Computed values

When orthorhombic ordered Sr$_{0.5}$Ca$_{0.5}$H$_{2}$ (space group Pnma) is calculated with r²SCAN, the volume of the conventional unit cell is 319.4 Å³, the number of atoms in the cell is 24 and the volume per atom is 13.31 Å³.
When orthorhombic YRhAuIn (space group Pmmm) is calculated with PBEsol, the volume of the conventional unit cell (Z = 1) is 76.51 Å³ and the volume per atom is 19.13 Å³.
We ran r²SCAN on tetragonal SrCaMg$_{2}$Cu$_{4}$ (space group P4/mmm) and found that its volume of the conventional unit cell is 315.7 Å³, its number of atoms in the cell is 16 and its volume per atom is 19.73 Å³.
We ran PBEsol on orthorhombic iridium monosilicide and found that its volume of the conventional unit cell is 112.3 Å³, its number of atoms in the cell is 8 and its volume per atom is 14.04 Å³.
We ran PBEsol on NaLi2Sb (space group Fm-3m) and found that its volume of the conventional unit cell (Z = 4) is 311.3 Å³.
When cubic Mn$_{3}$Cu (space group Pm$\bar{3}$m) is calculated with rMS-RPBEl (remark: doubtful: the run may have ended in a false, metastable or unconverged electronic or spin state), the volume of the conventional unit cell is 43.27 Å³ and the number of atoms in the cell is 4.
When cubic Kr (krypton) (space group Im$\bar{3}$m) is calculated with SCAN+rVV10, the volume of the conventional unit cell is 85.91 Å³ and the number of atoms in the cell is 2.
When Y2CH2 (space group P-3m1) is calculated with r²SCAN, the volume of the conventional unit cell is 69.90 Å³, the number of atoms in the cell is 5 and the volume per atom is 13.98 Å³.
When monoclinic FrAl$_{3}$O$_{5}$ (space group C2/c) is calculated with r²SCAN, the volume of the conventional unit cell (Z = 8) is 1235 Å³.
We ran r²SCAN on orthorhombic BaMo$_{4}$N$_{6}$ (space group Pmm2) and found that its volume of the conventional unit cell (Z = 2) is 274.1 Å³ and its volume per atom is 12.46 Å³.
When Ca2Cu3AlSn4 (space group P-4m2) is calculated with r²SCAN, the volume of the conventional unit cell (10 atoms) is 215.2 Å³ and the volume per atom is 21.52 Å³.
We ran PBEsol on monoclinic Ni$_{3}$Al$_{4}$ (space group C2/m) and found that its volume of the conventional unit cell is 196.4 Å³, its number of formula units Z is 2 and its volume per atom is 14.03 Å³.
We ran PBE on rhombohedral Si$_{2}$CGe (space group R3m) and found that its volume of the conventional unit cell (hexagonal axes) is 194.8 Å³, its number of formula units Z is 3 and its volume per atom is 16.23 Å³.
When YNi5 (space group P6/mmm) is calculated with r²SCAN, the volume of the conventional unit cell is 79.50 Å³ and the number of formula units Z is 1.
When B1 calcium telluride is calculated with r2SCAN+rVV10, the volume of the conventional unit cell (8 atoms) is 255.8 Å³.
We ran LDA on rhombohedral ZnGe$_{2}$SiTe$_{2}$ (space group R3m) and found that its volume of the conventional unit cell (hexagonal axes, 18 atoms) is 456.1 Å³.
When MgRuO4Cl (space group C2/m) is calculated with HSE06, the volume of the conventional unit cell is 503.9 Å³ and the number of formula units Z is 4.
We ran r²SCAN on tetragonal Y$_{5}$Zn$_{2}$Sn (space group I4/mcm) and found that its volume of the conventional unit cell is 846.4 Å³, its number of formula units Z is 4 and its volume per atom is 26.45 Å³.
When tetragonal Ti$_{2}$Ni$_{9}$Si (space group P4/mmm) is calculated with r²SCAN, the volume of the conventional unit cell (12 atoms) is 132.6 Å³.
When orthorhombic MgFeGaO$_{4}$ (space group Imma) is calculated with HSE06, the volume of the conventional unit cell (Z = 4) is 295.7 Å³ and the volume per atom is 10.56 Å³.
We ran PBEsol on orthorhombic Sc$_{4}$AsP$_{2}$Te (space group Cmmm) and found that its volume of the conventional unit cell (Z = 2) is 320.7 Å³.
We ran r²SCAN on monoclinic Li$_{7}$Si$_{2}$NO$_{10}$ (space group Cm) and found that its volume of the conventional unit cell is 371.6 Å³ and its number of formula units Z is 2.
We ran r²SCAN on orthorhombic PdIn (space group Pnma) and found that its volume of the conventional unit cell is 145.4 Å³ and its number of formula units Z is 4.
When cubic ScTiFe$_{4}$ (space group F$\bar{4}$3m) is calculated with r²SCAN (remark: doubtful), the volume of the conventional unit cell (24 atoms) is 335.3 Å³.